Compound	Space group	Method	Remark	Result	measured
GdErAg2S4	Cmm2	r2SCAN	4f levels left out	energy above the convex hull 1 meV per atom; crystal density 6.34 g/cm^3; total magnetization excluding the 4f moments of erbium 0.00 μB per formula unit	-
chromium(II) iodide	C2/m, no. 12	r²SCAN+U+rVV10	-	energy above the convex hull 0.0 meV per atom; crystal density 5.02 g/cm^3; E_form (SOC) -0.553 eV per atom	density = 5.196 g/cm³ (monoclinic), formation enthalpy = -158.2 kJ/mol (monoclinic, 298 K)